First-principles data

SrPtTeO6 in P312; DFT (PBEsol); Debye temperature from elastic constants: 363.1 K
Se2O2F2 in C2; r2SCAN+rVV10; computed electronic band gap: 1.6 eV
NbNiSi in Pnma; SevenNet-l3i5 (machine-learned potential); incompressibility: 203 GPa
Hg5SSeTe3 in Cm; Stillinger-Weber (force field); polycrystalline shear modulus in the Voigt-Reuss-Hill approximation: 16.43 GPa; VRH-averaged elastic modulus E: 44.26 GPa; largest normal-mode wavenumber at the simulation cell's Brillouin-zone center: 325.6 1/cm; Poisson's ratio νH in the Hill approximation: 0.347; vL (polycrystal): 2.939 km/s; vt (polycrystal): 1.423 km/s
La2Co2Te in P63/mmc; r2SCAN meta-GGA; electronic density of states N(EF) with SO coupling: 0.38 per eV per atom
TaTi3C4 in Cmmm; vdW-DF2; near-Fermi-level density of states (DOS, window half-width ≈ 0.4 eV): 0.251 states/eV per atom
Co3Ni in P63/mmc; DFT (PBEsol); near-Fermi-level density of states (DOS, window half-width ≈ 0.2 eV): 0.677 states/eV per atom; spin polarisation in the vicinity of the Fermi level: -53.36 %; highest spin magnetic moment among all atomic sites: 1.615 μ_B
CuAu-ordered InGaSb2; r2SCAN+rVV10; average atomic basin volume of indium from Bader analysis: 27.0 Å3; average atomic basin volume of gallium from Bader analysis: 21.2 Å3; average atomic basin volume of antimony from Bader analysis: 38.9 Å3
Sr4Bi2O in P21/m; r2SCAN + SOC (remark: The undoped crystal's own electrons and holes change the coefficient by 10 μV/K or more up to 10¹⁹ per cm³ at 600 K and up to 10²⁰ at 900 K, and the second set's often at heavier doping and lower temperature too. Those values, of which some even have their sign reversed, hang on the gap, and on giving electrons and holes the same relaxation time. r2SCAN usually makes a gap too narrow. HSE06 gives these bands a gap of 0.14 eV); intrinsic S at T = 300 K (DOS scattering model): -296 uV/K; intrinsic S at T = 600 K (DOS scattering model): -168 uV/K; intrinsic S at T = 900 K (DOS scattering model): -121 uV/K
C10H9Cl4N3Pt in P21/m; r2SCAN+rVV10; density of states effective mass for electrons: 3.7 m_0; effective DOS Nc (T = 300 K): 1.8e+20 per cm³; energy separation to the next conduction band: 0.00 eV; hole eff. mass: 1.6 m_0; hole density-of-states effective mass: 3.3 m_0; effective valence band density of states (300 K): 1.5e+20 per cm³
low quartz (silicon dioxide), pair made of an interstitial F atom and an interstitial F atom; PBE0 (remark: the host may rearrange around F_i–F_i(0); F_i can rearrange into a lower defect); association energy (energy released on pairing) for F_i^× + F_i^× ⇌ (F_i-F_i)^×: 2.22 eV
MgSnAsP in I212121, Mg vacancy; r2SCAN+rVV10 with HSE06 band edges; ε(2+/+) − Ev: 0.41 eV; Ec − ε(2+/+): 1.30 eV; ε(+/0) − Ev: 0.65 eV; donor ionization energy (+/0): 1.06 eV; ε(0/2-) − Ev: 0.83 eV; Ec − ε(0/2-): 0.89 eV